Calculated properties

YRu2Si2 (I4/mmm) | r²SCAN | S_vib(50 K): 8.0 J/(mol K) | S_vib(100 K): 35.0 J/(mol K) | S_vib(200 K): 88.5 J/(mol K) | S_vib(298 K): 129.5 J/(mol K) | S_vib(600 K): 211.0 J/(mol K) | S_vib(1000 K): 273.5 J/(mol K)
HfO₁₂P₃Ta (R3c, #161) | r²SCAN | S_vib(50 K): 26 J/(mol K) | S_vib(100 K): 82 J/(mol K) | S_vib(200 K): 194 J/(mol K) | S_vib(298 K): 292 J/(mol K) | S_vib(600 K): 517 J/(mol K) | S_vib(1000 K): 712 J/(mol K)
GdLu₃S₆ (P2₁/m, #11) | r²SCAN | S_vib(50 K): 36 J/(mol K) | S_vib(100 K): 107 J/(mol K) | S_vib(200 K): 232 J/(mol K) | S_vib(298 K): 321 J/(mol K) | S_vib(600 K): 488 J/(mol K) | S_vib(1000 K): 614 J/(mol K)
Ca₂Li₄MgN₆Si₂ (C2/m, #12) | r²SCAN | S_vib(50 K): 6 J/(mol K) | S_vib(100 K): 32 J/(mol K) | S_vib(200 K): 117 J/(mol K) | S_vib(298 K): 206 J/(mol K) | S_vib(600 K): 417 J/(mol K) | S_vib(1000 K): 596 J/(mol K)
Cu2FeF6 (P21/c) | r2SCAN+U | S_vib(50 K): 18.0 J/(mol K) | S_vib(100 K): 63.0 J/(mol K) | S_vib(200 K): 155.7 J/(mol K) | S_vib(298 K): 228.6 J/(mol K) | S_vib(600 K): 373.5 J/(mol K) | S_vib(1000 K): 485.1 J/(mol K)
CoS₃TlU (Cmcm, #63) | r²SCAN | S_vib(50 K): 46.8 J/(mol K) | S_vib(100 K): 97.8 J/(mol K) | S_vib(200 K): 177.6 J/(mol K) | S_vib(298 K): 231.6 J/(mol K) | S_vib(600 K): 332.4 J/(mol K) | S_vib(1000 K): 408.0 J/(mol K)
CuSbSe₃Sr (P2₁/m, #11) | r2SCAN+rVV10 | S_vib(50 K): 40.2 J/(mol K) | S_vib(100 K): 107.4 J/(mol K) | S_vib(200 K): 198.6 J/(mol K) | S_vib(298 K): 255.6 J/(mol K) | S_vib(600 K): 358.8 J/(mol K) | S_vib(1000 K): 435.0 J/(mol K)
GaTe (R3̄m, #166) | r2SCAN+rVV10 | S_vib(50 K): 14.6 J/(mol K) | S_vib(100 K): 34.4 J/(mol K) | S_vib(200 K): 63.0 J/(mol K) | S_vib(298 K): 81.6 J/(mol K) | S_vib(600 K): 115.6 J/(mol K) | S_vib(1000 K): 141.0 J/(mol K) [experimental value: GaTe (C2/m): standard entropy 85.4 J/(mol K) (298 K, calorimetry)]
CaO₄Ru (I4₁/amd, #141) | r²SCAN | S_vib(50 K): 12.6 J/(mol K) | S_vib(100 K): 44.4 J/(mol K) | S_vib(200 K): 102.6 J/(mol K) | S_vib(298 K): 146.4 J/(mol K) | S_vib(600 K): 237.0 J/(mol K) | S_vib(1000 K): 309.6 J/(mol K)
CN₂Zn (R3̄m, #166) | r²SCAN | S_vib(50 K): 4.4 J/(mol K) | S_vib(100 K): 18.8 J/(mol K) | S_vib(200 K): 49.6 J/(mol K) | S_vib(298 K): 74.4 J/(mol K) | S_vib(600 K): 127.2 J/(mol K) | S_vib(1000 K): 172.4 J/(mol K)
TaFeB (P-62m) | r²SCAN | S_vib(50 K): 2.7 J/(mol K) | S_vib(100 K): 14.1 J/(mol K) | S_vib(200 K): 40.2 J/(mol K) | S_vib(298 K): 62.1 J/(mol K) | S_vib(600 K): 108.6 J/(mol K) | S_vib(1000 K): 145.2 J/(mol K)
LiFeSe4O10 (Pnc2) | r2SCAN+U | S_vib(50 K): 27 J/(mol K) | S_vib(100 K): 93 J/(mol K) | S_vib(200 K): 229 J/(mol K) | S_vib(298 K): 339 J/(mol K) | S_vib(600 K): 579 J/(mol K) | S_vib(1000 K): 773 J/(mol K)
Br₃Rh (C2/m, #12) | r2SCAN+rVV10 | S_vib(50 K): 20.4 J/(mol K) | S_vib(100 K): 55.6 J/(mol K) | S_vib(200 K): 110.4 J/(mol K) | S_vib(298 K): 147.2 J/(mol K) | S_vib(600 K): 214.8 J/(mol K) | S_vib(1000 K): 265.6 J/(mol K)
Mg2In (P-62m) | r²SCAN | S_vib(50 K): 14.4 J/(mol K) | S_vib(100 K): 41.4 J/(mol K) | S_vib(200 K): 83.4 J/(mol K) | S_vib(298 K): 111.0 J/(mol K) | S_vib(600 K): 162.0 J/(mol K) | S_vib(1000 K): 199.8 J/(mol K)
STe₂Y₂ (Ibam, #72) | r2SCAN+rVV10 | S_vib(50 K): 29.5 J/(mol K) | S_vib(100 K): 79.0 J/(mol K) | S_vib(200 K): 150.5 J/(mol K) | S_vib(298 K): 196.5 J/(mol K) | S_vib(600 K): 281.5 J/(mol K) | S_vib(1000 K): 345.0 J/(mol K)
Sr2Fe2OS2F2 (I4/mmm) | r²SCAN | S_vib(50 K): 21.6 J/(mol K) | S_vib(100 K): 78.3 J/(mol K) | S_vib(200 K): 184.5 J/(mol K) | S_vib(298 K): 261.9 J/(mol K) | S_vib(600 K): 410.4 J/(mol K) | S_vib(1000 K): 523.8 J/(mol K)
CuFeCr4Se4S4 (F-43m) | r²SCAN | S_vib(50 K): 31 J/(mol K) | S_vib(100 K): 113 J/(mol K) | S_vib(200 K): 279 J/(mol K) | S_vib(298 K): 399 J/(mol K) | S_vib(600 K): 631 J/(mol K) | S_vib(1000 K): 808 J/(mol K)
Hf₃O₈Si (P4̄3m, #215) | r²SCAN | S_vib(50 K): 12 J/(mol K) | S_vib(100 K): 47 J/(mol K) | S_vib(200 K): 127 J/(mol K) | S_vib(298 K): 202 J/(mol K) | S_vib(600 K): 372 J/(mol K) | S_vib(1000 K): 516 J/(mol K)
Na3Tl3CaI8 (R-3m) | r2SCAN+rVV10 | S_vib(50 K): 216 J/(mol K) | S_vib(100 K): 422 J/(mol K) | S_vib(200 K): 663 J/(mol K) | S_vib(298 K): 808 J/(mol K) | S_vib(600 K): 1068 J/(mol K) | S_vib(1000 K): 1258 J/(mol K)
Ba3GaN3 (P63/m) | r²SCAN | S_vib(50 K): 32.9 J/(mol K) | S_vib(100 K): 86.1 J/(mol K) | S_vib(200 K): 168.0 J/(mol K) | S_vib(298 K): 226.1 J/(mol K) | S_vib(600 K): 340.2 J/(mol K) | S_vib(1000 K): 427.0 J/(mol K)
Fe2Mo3O12 (Pbcn) | r2SCAN+U | S_vib(50 K): 36 J/(mol K) | S_vib(100 K): 107 J/(mol K) | S_vib(200 K): 252 J/(mol K) | S_vib(298 K): 366 J/(mol K) | S_vib(600 K): 612 J/(mol K) | S_vib(1000 K): 816 J/(mol K)
O₆ScTeY (P3̄1c, #163) | r²SCAN | S_vib(50 K): 8.1 J/(mol K) | S_vib(100 K): 35.1 J/(mol K) | S_vib(200 K): 99.0 J/(mol K) | S_vib(298 K): 158.4 J/(mol K) | S_vib(600 K): 290.7 J/(mol K) | S_vib(1000 K): 399.6 J/(mol K)
In₂S₄Sr (Cccm, #66) | r2SCAN+rVV10 | S_vib(50 K): 32.2 J/(mol K) | S_vib(100 K): 86.1 J/(mol K) | S_vib(200 K): 174.3 J/(mol K) | S_vib(298 K): 235.9 J/(mol K) | S_vib(600 K): 352.8 J/(mol K) | S_vib(1000 K): 441.0 J/(mol K)
Ca₂O₄Ti (Pnma, #62) | r²SCAN | S_vib(50 K): 5.6 J/(mol K) | S_vib(100 K): 28.7 J/(mol K) | S_vib(200 K): 84.7 J/(mol K) | S_vib(298 K): 133.7 J/(mol K) | S_vib(600 K): 238.7 J/(mol K) | S_vib(1000 K): 324.1 J/(mol K)